DFT results

compound & space group & system & functional & harmonic mean of the directional hole effective masses [m_e] \\
\hline
CsRbO2 & C2/c & on the lattice of CsKO2 & GGA-PBEsol & 3.923 \\